Y4InTe2 in Cmcm
functional: r²SCAN+rVV10
small-sphere absorption in water over the 400–700 nm range: 21 μm²/μm³
small-sphere absorption in water over the 700–1350 nm range: 8.4 μm²/μm³

NbPd15Zn4 in P4/mmm
functional: r2SCAN
small-sphere absorption in water over the 400–700 nm range: 14 μm²/μm³
small-sphere absorption in water over the 700–1350 nm range: 4.4 μm²/μm³

SrLaRh2In4 in Amm2
functional: r2SCAN
small-sphere absorption in water over the 400–700 nm range: 16 μm²/μm³
small-sphere absorption in water over the 700–1350 nm range: 6.8 μm²/μm³

Y4CuAg2Al in R-3m
functional: r2SCAN
small-sphere absorption in water over the 400–700 nm range: 21 μm²/μm³
small-sphere absorption in water over the 700–1350 nm range: 8.9 μm²/μm³